Calculated properties

beta-tin(IV) nitride by PBEsol => conventional cell volume 232.1 Å³, number of atoms in the cell 14, volume per atom 16.58 Å³
BaCr2Nb2O9 in No. 36 by PBE+U => conventional cell volume (56 atoms) 775.0 Å³
Y2HfO3 in No. 139 by PBEsol => conventional cell volume (12 atoms) 154.3 Å³, volume per atom 12.86 Å³
Ba4N4ClF in No. 5 by PBEsol => conventional cell volume 425.9 Å³, number of formula units Z 2
Ta4InGaC2 in P-6m2 by r2SCAN => conventional cell volume 118.6 Å³, number of atoms in the cell 8
Cd2Sn2As2BiSb in No. 5 by SevenNet-l3i5+D3(BJ) (machine-learned potential) => conventional cell volume 504.6 Å³, number of formula units Z 2, volume per atom 31.54 Å³
CuAu-ordered Ga0.5Al0.5As in No. 115 by PET-MAD-S 1.6 (machine-learned potential) => conventional cell volume (4 atoms) 91.54 Å³
Hf2Zn3Al3 in No. 47 by PBEsol => conventional cell volume 128.2 Å³, number of formula units Z 1